{"formula": "Zr2Ni2Sn", "sg": "Cmmm", "xc": "DFT (PBEsol)", "bulk modulus [GPa]": 132}
{"formula": "YCuS2", "sg": "P2/m, no. 10", "xc": "DFT (r2SCAN)", "bulk modulus [GPa]": 71}